1. Ba1 Ca2 S3 (Immm, orthorhombic): DFT-r2SCAN cell volume (12 atoms) 333.3 Å³, volume per atom 27.77 Å³
2. Al3 In1 S6 (I41/amd, tetragonal): DFT-HSE06 unit cell volume 1586 Å³, number of formula units Z 8, volume per atom 19.82 Å³
3. Ga3 In1 S1 Se3 (P3m1, trigonal): r2SCAN+D3(BJ) unit-cell volume 199.2 Å³, number of atoms in the cell 8
4. Ge1 Sb1 Ti6 (Pm-3, cubic): DFT-r2SCAN unit-cell volume (Z = 1) 134.1 Å³